Calculated properties

| Compound | Space group | Method | Magnetic anisotropy constant [MJ/m³] | Magnetic anisotropy energy [meV per magnetic atom] |
|---|---|---|---|---|
| Mn | Im3̄m, no. 229 | r2SCAN + spin-orbit coupling | 0.030 | 0.0028 |